Simulation summary

With r²SCAN, we obtain for Sc12Ni5Sb [Immm] a unit cell volume (36 atoms) of 709.9 Å³ and a volume per atom of 19.72 Å³.
With vdW-DF-cx, we obtain for ZrS2 [P-3m1] a unit cell volume of 66.24 Å³, a number of formula units Z of 1 and a volume per atom of 22.08 Å³.
Calculations on Cu2HgSiTe2S2 [Fmm2] with PBEsol yield a unit cell volume of 735.4 Å³, a number of atoms in the cell of 32 and a volume per atom of 22.98 Å³.
Calculations on Nb5Mn [Cmmm] with r²SCAN yield a unit cell volume of 201.0 Å³ and a number of formula units Z of 2.
With HSE06, we obtain for Cs2NaLaH6 [Fm-3m] a unit cell volume (40 atoms) of 873.6 Å³.
With PBEsol, we obtain for LaCN2Cl [P2_1/m] a unit cell volume of 155.1 Å³ and a number of formula units Z of 2.
Calculations on Zr2Cu4ZnAl [P-3m1] with r2SCAN+rVV10 yield a unit cell volume (Z = 1) of 120.2 Å³.
Calculations on Rb4KNaBi2 [P-6m2] with optB86b-vdW yield a unit cell volume of 362.2 Å³, a number of atoms in the cell of 8 and a volume per atom of 45.27 Å³.
With PBE, we obtain for CsAlSeTe [Fmmm] a unit cell volume (Z = 8) of 1143 Å³.
Calculations on Ca6SeS5 [P-62m] with PET-OMat-S+D3(BJ) (machine-learned potential) yield a unit cell volume of 278.3 Å³ and a number of atoms in the cell of 12.
With r2SCAN+rVV10, we obtain for ThCoBi [F-43m] a unit cell volume of 283.8 Å³ and a number of formula units Z of 4.
Calculations on Cd3Hg2ZnSe6 [P3m1] with HSE06 yield a unit cell volume (12 atoms) of 338.3 Å³.
Calculations on MgPdAu6 [I4/mmm] with PET-OMat-S (machine-learned potential) yield a unit cell volume of 279.4 Å³, a number of atoms in the cell of 16 and a volume per atom of 17.46 Å³.
With PBE, we obtain for GaAl2PAs2 [I-4m2] a unit cell volume of 273.5 Å³, a number of formula units Z of 2 and a volume per atom of 22.80 Å³.
Calculations on Mg2PBr [P3m1] with PBE+D3+SOC yield a unit cell volume of 92.81 Å³, a number of atoms in the cell of 4 and a volume per atom of 23.20 Å³.
With SevenNet-0 (machine-learned potential), we obtain for LuScO3 [P3m1] a unit cell volume of 60.13 Å³ and a number of formula units Z of 1.